Simulation summary

| Crystal | Symmetry | Functional | Remark | Result |
|---|---|---|---|---|
| WSnCs4Cl12 | P4/mmm | GGA-PBEsol | - | cell volume 536.2 Å³; number of atoms in the cell 18; volume per atom 29.79 Å³ |
| W4VTa | P4/mmm | MACE-MPA-0 (machine-learned potential) | - | unit cell volume 96.21 Å³; number of formula units Z 1 |
| TiWHf2Si4 | Pmm2 | MACE-MPA-0 (machine-learned potential) | doubtful: it relaxed to a cell whose proportions differ from the given one's by over 8% | unit cell volume (8 atoms) 132.1 Å³; volume per atom 16.52 Å³ |
| Au2ThGe2 | I4/mmm | r2SCAN meta-GGA | - | unit cell volume 204.3 Å³; number of formula units Z 2 |